DFT results

GGA-PBEsol gives Ni3Cu (I4/mmm, no. 139) a volume of the conventional unit cell (16 atoms) of 169.3 Å³. r²SCAN+U predicts that CrWF6 (R-3, no. 148) has a conventional cell volume (hexagonal axes) of 310.1 Å³ and a number of atoms in the cell of 24. r²SCAN+U gives In2VO5 (Pna21, no. 33) a cell volume V of 374.7 Å³ and a number of formula units Z of 4. r²SCAN gives YNi4Ag (F-43m, no. 216) a unit cell volume (24 atoms) of 332.4 Å³ and a volume per atom of 13.85 Å³.